Computed values

Crystal & Space group & Theory & Result \\
\hline
Co5Ni3Al18 & Cm & r²SCAN & average Co Bader charge -3.91 e; average Ni Bader charge -2.80 e; average Al Bader charge 1.55 e \\
RbYbI3 & Pnma & r2SCAN+rVV10 & average Rb Bader charge 0.83 e; average Yb Bader charge 1.48 e; average I Bader charge -0.77 e \\
EuRu(PO4)2 & C2/m & r²SCAN & average Eu Bader charge 2.02 e; average Ru Bader charge 1.86 e; average P Bader charge 3.87 e; average O Bader charge -1.45 e \\
tetragonal ordered Zr$_{0.2}$Ti$_{0.8}$Co & P4/mmm & r²SCAN & average Zr Bader charge 1.25 e; average Ti Bader charge 1.32 e; average Co Bader charge -1.31 e \\
Ra2TeSe & R-3m & r2SCAN+rVV10 & average Ra Bader charge 1.46 e; average Te Bader charge -1.43 e; average Se Bader charge -1.48 e \\
TlCd3O4 & Pmn21 & r²SCAN & average Tl Bader charge 1.19 e; average Cd Bader charge 1.17 e; average O Bader charge -1.18 e \\
orthorhombic Y$_{3}$Nb$_{2}$Al$_{9}$ & Immm & r²SCAN & average Y Bader charge 1.54 e; average Nb Bader charge -0.25 e; average Al Bader charge -0.46 e \\
orthorhombic KMg$_{2}$ReN$_{4}$ & Pmn2$_{1}$ & r²SCAN & average K Bader charge 0.78 e; average Mg Bader charge 1.71 e; average Re Bader charge 2.31 e; average N Bader charge -1.63 e \\
Ca3Ag8Zn3 & Immm & r²SCAN & average Ca Bader charge 1.43 e; average Ag Bader charge -0.54 e; average Zn Bader charge 0.01 e \\
Sc2ZrIn3 & P4/mmm & r²SCAN & average Sc Bader charge 1.24 e; average Zr Bader charge 0.88 e; average In Bader charge -1.12 e \\
rhombohedral La$_{2}$RhAg & R3m & r²SCAN & average La Bader charge 1.33 e; average Rh Bader charge -1.69 e; average Ag Bader charge -0.98 e \\
tetragonal Rh$_{4}$In$_{3}$Sn & I4/mmm & r²SCAN & average Rh Bader charge -0.70 e; average In Bader charge 0.70 e; average Sn Bader charge 0.69 e \\
trigonal SrCrTeO$_{6}$ & P$\bar{3}$1c & r²SCAN & average Sr Bader charge 1.72 e; average Cr Bader charge 2.07 e; average Te Bader charge 3.40 e; average O Bader charge -1.20 e \\
TeO2 & P-1 & r2SCAN+rVV10 & average Te Bader charge 2.45 e; average O Bader charge -1.22 e \\
orthorhombic YAgNpS$_{4}$ & Imma & r2SCAN+rVV10 & average Ag Bader charge 0.51 e; average Y Bader charge 2.02 e; average Np Bader charge 2.04 e; average S Bader charge -1.14 e \\
orthorhombic La$_{2}$PdSn$_{6}$ & Amm2 & r²SCAN & average La Bader charge 1.45 e; average Pd Bader charge -1.00 e; average Sn Bader charge -0.31 e \\
orthorhombic AgAl & Pmmn & r²SCAN & average Ag Bader charge -0.87 e; average Al Bader charge 0.87 e \\
orthorhombic Mg$_{3}$Rh$_{2}$Ga$_{9}$ & Immm & r²SCAN & average Mg Bader charge 1.60 e; average Rh Bader charge -1.07 e; average Ga Bader charge -0.30 e \\
monoclinic Sr$_{2}$LaZn$_{2}$As$_{4}$ & C2/m & r2SCAN+rVV10 & average Sr Bader charge 1.44 e; average La Bader charge 1.57 e; average Zn Bader charge 0.42 e; average As Bader charge -1.32 e \\
tetragonal Mg$_{2}$PtCu & I$\bar{4}$m2 & r²SCAN & average Mg Bader charge 1.57 e; average Pt Bader charge -2.35 e; average Cu Bader charge -0.79 e \\
triclinic Cs$_{2}$Np$_{3}$O$_{8}$(SeO$_{3}$)$_{2}$ & P$\bar{1}$ & r2SCAN+U & average Cs Bader charge 0.92 e; average Np Bader charge 2.90 e; average Se Bader charge 2.09 e; average O Bader charge -1.05 e \\
orthorhombic (N$_{2}$H$_{5}$)(H$_{2}$PO$_{4}$) & P2$_{1}$2$_{1}$2$_{1}$ & r2SCAN+rVV10 & average P Bader charge 3.87 e; average O Bader charge -1.51 e; average N Bader charge -0.81 e; average H Bader charge 0.54 e \\
monoclinic K$_{2}$Re$_{3}$Se$_{6}$ & C2/c & r²SCAN & average K Bader charge 0.82 e; average Re Bader charge 0.75 e; average Se Bader charge -0.65 e \\
BaPd5Ga2 & Immm & r²SCAN & average Ba Bader charge 1.28 e; average Pd Bader charge -0.45 e; average Ga Bader charge 0.47 e \\